DFT results

crystal & space group & case & theory & remark & result \\
\hline
Cs$_2$SiH$_6$ & Fm$\bar{3}$m & +1% uniaxial strain along [001] & PET-OMAD-S (machine-learned potential) & - & ΔE vs. the undeformed cell 0.091 meV atom⁻¹; σ$_{uniaxial}$ (tensile > 0) 0.187 GPa \\
Cu$_2$NiSc$_3$ & Cmmm & -1.5% biaxial strain in the (001) plane & hybrid DFT (HSE06) & doubtful & ΔE vs. the undeformed cell 4.052 meV atom⁻¹ \\
ordered Ba$_{0.25}$Sr$_{0.75}$NiSi & I4mm & +2.25% biaxial strain in the (100) plane & DFT-PBEsol & doubtful & ΔE vs. the undeformed cell 4.346 meV atom⁻¹ \\
Cu$_7$Pt$_5$ & Cm & +1.5% biaxial strain in the (001) plane & MEAM (force field) & - & ΔE vs. the undeformed cell 2.424 meV atom⁻¹; mean biaxial stress (tension positive) 1.885 GPa \\
ordered In$_{0.2}$Ga$_{0.6}$Al$_{0.2}$Sb & Cm & +3% uniaxial strain along [1-100] & PET-MAD-S 1.6 (machine-learned potential) & - & ΔE vs. the undeformed cell 5.630 meV atom⁻¹; σ$_{uniaxial}$ (tensile > 0) 2.068 GPa \\
β-NbNO & - & +1.5% biaxial strain in the (010) plane, other dimensions held & DFT-PBEsol & - & ΔE vs. the undeformed cell 8.417 meV atom⁻¹; mean biaxial stress (tension positive) 8.221 GPa \\
AgLi$_4$Cl$_5$ & R3m & +1% uniaxial strain along [1-100] & r2SCAN+D4 & - & ΔE vs. the undeformed cell 0.130 meV atom⁻¹; σ$_{uniaxial}$ (tensile > 0) 0.198 GPa \\
Sn$_3$CdZnO$_8$ & Cm & +1.5% uniaxial strain along [010] & PET-MAD-S 1.6 (machine-learned potential) & - & ΔE vs. the undeformed cell 2.041 meV atom⁻¹; σ$_{uniaxial}$ (tensile > 0) 3.382 GPa \\
HgGeSe & Pmn2$_1$ & +2.4% biaxial strain in the (001) plane & DFT (r2SCAN) & doubtful: it relaxed to a cell whose proportions differ from the given one's by over 8% & ΔE vs. the undeformed cell 3.083 meV atom⁻¹; mean biaxial stress (tension positive) 0.807 GPa \\
TaAsO$_5$ & P4/nmm & -3.6% uniaxial strain along [110], other dimensions held & PET-OMAD-S (machine-learned potential) & - & ΔE vs. the undeformed cell 11.85 meV atom⁻¹; σ$_{uniaxial}$ (tensile > 0) -8.270 GPa \\
ordered Sc$_{0.25}$Ga$_{0.5}$Al$_{0.25}$N & Pmm2 & +3% uniaxial strain along [100] & SevenNet-l3i5 (machine-learned potential) & - & ΔE vs. the undeformed cell 7.133 meV atom⁻¹; σ$_{uniaxial}$ (tensile > 0) 6.141 GPa \\
ordered InAl$_{0.5}$Ga$_{0.5}$Se$_3$ & R3m & +1.5% uniaxial strain along [11-20], other dimensions held & PET-MAD-S 1.6+D3(BJ) (machine-learned potential) & - & ΔE vs. the undeformed cell 1.625 meV atom⁻¹; σ$_{uniaxial}$ (tensile > 0) 1.359 GPa \\